Formula; Space group; Functional; Result
Y3PdAg2; P4/mmm, no. 123; r²SCAN; "unscreened Drude plasma frequency ħω_p 5.18 eV; minimum unscreened plasma energy over polarizations 4.90 eV; lowest plasmon frequency 11.41 eV; quasi-static Q_LSPR (−ε1/ε2) at 633 nm 0.59; αs (opaque sample) 38 %; daylight transmission at 10 nm thickness 53 %"
Sr4Pt; Pm-3m, no. 221; r²SCAN; "plasma frequency 2.90 eV; Fermi velocity vF (rms) 4.65 ×10⁵ m/s; bulk resistivity × electron mean free path 29.5 ×10⁻¹⁶ Ω m²"